At the DFT-PBEsol level, BaCu3O4 (Cmmm) (+3% biaxial strain in the (010) plane, other dimensions held) shows a frequency of the lowest Γ-point optical mode (negative values denote imaginary frequencies) of 85.53 cm^-1. At the DFT-HSE06 level, WSnO4 (Pnna) (+0.5% biaxial strain in the (001) plane) shows a frequency of the lowest Γ-point optical mode (negative values denote imaginary frequencies) of -31.24 cm^-1. At the rVV10 level, CaAgSCl (R3m) shows a frequency of the lowest Γ-point optical mode (negative values denote imaginary frequencies) of 83.17 cm^-1. At the DFT-PBEsol level, ordered Al0.8Ga0.2N (Immm) (-3.6% biaxial strain in the (001) plane, other dimensions held) shows a frequency of the lowest Γ-point optical mode (negative values denote imaginary frequencies) of 185.6 cm^-1, a relative permittivity εr (electronic contribution, averaged over directions) of 5.372 and a long-wavelength refractive index n∞ averaged over polarisation directions of 2.318. At the DFT-PBEsol level, NaBiSSe (R3m) shows a frequency of the lowest Γ-point optical mode (negative values denote imaginary frequencies) of 86.13 cm^-1, a relative permittivity εr (electronic contribution, averaged over directions) of 9.684 and a long-wavelength refractive index n∞ averaged over polarisation directions of 3.112. According to DFT-r2SCAN, Li2BiSbSe4 (P2/m) has a frequency of the lowest Γ-point optical mode (negative values denote imaginary frequencies) of -45.98 cm^-1. At the r2SCAN+rVV10 level, SnGe3Se3Te (Pm) shows a frequency of the lowest Γ-point optical mode (negative values denote imaginary frequencies) of 33.26 cm^-1. At the DFT-PBEsol level, Ti3MoGe2 (P4/mmm) shows a frequency of the lowest Γ-point optical mode (negative values denote imaginary frequencies) of 89.85 cm^-1. According to DFT-r2SCAN, ScInS2 (P6_3/mmc) (-4.5% biaxial strain in the (0001) plane) has a frequency of the lowest Γ-point optical mode (negative values denote imaginary frequencies) of 29.09 cm^-1. At the rVV10 level, orthorhombic mercury monoxide (+1.12% shear strain between [100] and [001]) shows a frequency of the lowest Γ-point optical mode (negative values denote imaginary frequencies) of 36.19 cm^-1. At the GFN1-xTB (tight binding) level, AlB4N5 (Imm2) shows a frequency of the lowest Γ-point optical mode (negative values denote imaginary frequencies) of 249.3 cm^-1. At the DFT-PBEsol level, Ca3NbO4 (P2/c) (on the lattice of Ca3VO4) shows a frequency of the lowest Γ-point optical mode (negative values denote imaginary frequencies) of -107.0 cm^-1. According to PET-MAD-S 1.6 (machine-learned potential), SnGe3Si6 (Imm2) (+1.5% biaxial strain in the (100) plane) has a frequency of the lowest Γ-point optical mode (negative values denote imaginary frequencies) of 60.75 cm^-1. At the DFT-PBEsol level, Pb2ZnSSe2 (Imm2) shows a frequency of the lowest Γ-point optical mode (negative values denote imaginary frequencies) of -95.82 cm^-1. At the DFT-r2SCAN level, caesium hexafluoroosmate(V) (CsOsF6) (R-3) (+3% uniaxial strain along [1-100]) shows a frequency of the lowest Γ-point optical mode (negative values denote imaginary frequencies) of 55.61 cm^-1. At the PET-OMat-S (machine-learned potential) level, W2MoSnC4 (P3m1) shows a frequency of the lowest Γ-point optical mode (negative values denote imaginary frequencies) of 30.10 cm^-1.